Calculated properties

We ran PBEsol+DMFT on Sn3PdP4 (No. 121) and found that its electronic specific heat coefficient is 0.648 mJ/(mol K²).
When IrFeYSi2 (No. 119) ((001) plane strained biaxially by -1%) is calculated with PBEsol+DMFT, the electronic specific heat coefficient is 6.445 mJ/(mol K²).
When a (0001)-oriented film of Rh2Sc3 (approximately 11 Å thick, with Zr on the outermost Sc sites) is calculated with PBEsol+DMFT, the electronic specific heat coefficient is 10.735 mJ/(mol K²).
We ran PBEsol+DMFT on AuNi (Pm-3m) and found that its electronic specific heat coefficient is 14.604 mJ/(mol K²).
When Pd2YLa (No. 123) is calculated with PBEsol+DMFT, the electronic specific heat coefficient is 7.948 mJ/(mol K²).
When NbTaSc2Ge2 (No. 115) is calculated with PBEsol+DMFT, the electronic specific heat coefficient is 19.026 mJ/(mol K²).
We ran PBEsol+DMFT on Pt7PdGe2 (No. 8) and found that its electronic specific heat coefficient is 12.93 mJ/(mol K²).
We ran PBEsol+DMFT on RuGe (No. 194) (starting from the NiAs-type structure) and found that its electronic specific heat coefficient is 4.446 mJ/(mol K²).
When Rh2Co3 (I4/mmm) (at 6 GPa) is calculated with PBEsol+DMFT, the electronic specific heat coefficient is 56.45 mJ/(mol K²).
We ran PBEsol+DMFT on WMoY5S12 (No. 5) and found that its electronic specific heat coefficient is 49.02 mJ/(mol K²).
When MoPt (P4/nmm) is calculated with PBEsol+DMFT, the electronic specific heat coefficient is 3.114 mJ/(mol K²).
When AlVO2 (No. 166) is calculated with PBEsol+DMFT, the electronic specific heat coefficient is 18.636 mJ/(mol K²).
We ran PBEsol+DMFT on WPd2 (I4/mmm) and found that its electronic specific heat coefficient is 4.173 mJ/(mol K²).
We ran PBEsol+DMFT on La2Ni2Sn (Immm) (on the lattice of La2Pd2Sn) and found that its electronic specific heat coefficient is 7.645 mJ/(mol K²).
We ran PBEsol+DMFT on AlNi12As3 (No. 123) and found that its electronic specific heat coefficient is 28.50 mJ/(mol K²).
We ran PBEsol+DMFT on CoNi3 (P-6m2) (+1% biaxial strain in the (0001) plane) and found that its electronic specific heat coefficient is 74.08 mJ/(mol K²).